DFT results

PbCdSn2Te4 (space group P2/m), -2.4% uniaxial strain along [001], other dimensions held; BEEF-vdW; theoretical bandgap energy 0.00 eV
hexagonal AlZr₅ (space group P6̄2m, hexagonal); r2SCAN; unscreened Drude ħω_p 2.56 eV; minimum unscreened ħω_p over polarizations 2.38 eV; lowest-energy plasmon 16.10 eV; plasmonic figure of merit −ε′/ε″ at 633 nm 0.25; fraction of incident sunlight absorbed by an opaque specimen 37 %; T_lum (film thickness 10 nm) 19 %
cubic Co₂NiTe₄ (space group Fd3̄m, cubic); r2SCAN; net spin moment 0.00 Bohr magnetons per atom
ScPt on H-terminated diamond(111); r²SCAN with HSE06 band edges (remark: this method failed its lab check); ΦBn 4.20 eV; ΦBp 1.09 eV
tetragonal MoCs₂BrCl₅ (space group I4mm, tetragonal); r²SCAN+U+rVV10; ΔE_hull 1 meV atom⁻¹; mass density 3.76 g/cc
rhombohedral C₂H₃₀MgO₁₈S₂ (space group R3̄, rhombohedral); r²SCAN+rVV10; energy offset between the first and second valence bands 0.00 eV
cubic InCd₃ (space group Pm3̄m, cubic); r2SCAN; abs. cross section per particle volume (small sphere in water, 400–700 nm) 4.3 μm²/μm³; abs. cross section per particle volume (small sphere in water, 700–1350 nm) 0.97 μm²/μm³
monoclinic Sr₃LaC₂N₄F₅ (space group Cm, monoclinic), strontium vacancy hopping, ion charge: 2, path: the easiest; r²SCAN on a learned potential's paths; migration energy 0.92 eV
CaZn2 (space group P63/mmc); r2SCAN; mass density 4.87 g/cc; energy above the convex hull of competing phases 21 meV atom⁻¹; atomisation energy per atom 1.97 eV/atom; N(EF) 0.43 per eV per atom
monoclinic AlPt₅ (space group C2/m, monoclinic); r2SCAN; Im ε_inter at ħω = 0.5 eV 113; Im ε_inter at ħω = 0.75 eV 64; Im ε_inter at ħω = 1 eV 47; Im ε_inter at ħω = 1.25 eV 39; Im ε_inter at ħω = 1.5 eV 31; Im ε_inter at ħω = 2 eV 21
Lu2Ti4O11 (space group C2/c), self-trapped electron; r2SCAN; EST 0.57 eV; trap level below the conduction band edge 1.44 eV; energy cost of the lattice distortion 0.87 eV
orthorhombic SnCoLu (space group Pnma, orthorhombic); r2SCAN; principal EFG component Vzz at the Lu site -9.19 ×10²¹ V/m²; EFG asymmetry parameter η at the Lu site 0.49; abs(CQ) for Lu 775 MHz; maximum lutetium nuclear quadrupole resonance (NQR) frequency 162 MHz; principal EFG component Vzz at the Co site 4.13 ×10²¹ V/m²; EFG asymmetry parameter η at the Co site 0.61
monoclinic Al₃V₄Ti₂C₃ (space group C2/c, monoclinic); r2SCAN; Im ε_inter at ħω = 0.5 eV 54; Im ε_inter at ħω = 0.75 eV 35; Im ε_inter at ħω = 1 eV 32; Im ε_inter at ħω = 1.25 eV 23; Im ε_inter at ħω = 1.5 eV 17; Im ε_inter at ħω = 2 eV 17
rhombohedral Au₆Cu₃₂La₁₈Ba₂Rb (space group R3̄m, rhombohedral); r2SCAN; energy above the convex hull of competing phases 23 meV atom⁻¹; N(EF) 0.64 per eV per atom
orthorhombic Ta₃N₅ (space group Cmcm, orthorhombic), zirconium incorporated on the tantalum sublattice, Wyckoff position 4c at (0, 0.2, 0.25), chemical potentials set by the host's decomposition phases; r²SCAN with HSE06 band edges; midgap formation energy 0.75 eV
monoclinic LaBaO₂I (space group P2₁/m, monoclinic); r²SCAN+rVV10; Ba 5p PDOS per atom integrated over occupied states 5.9; centroid of the occupied Ba 5p PDOS (E_VBM = 0) -10.33 eV; La 5d PDOS per atom integrated over occupied states 1.4; centroid of the occupied La 5d PDOS (E_VBM = 0) -1.57 eV; La 4f PDOS per atom integrated over occupied states 0.2; centroid of the occupied La 4f PDOS (E_VBM = 0) -0.76 eV